Computed values

Sc4CoRh2Au (R-3m) by r²SCAN => electrons per atom (filled shells, Au 5d) 9.5, band centre from the Fermi level (filled shells, Au 5d) -5.59 eV
Ta3Nb2Rh (P4/mmm), -1.5% biaxial strain in the (001) plane by GGA-PBEsol => volume 16.7 Å³ per atom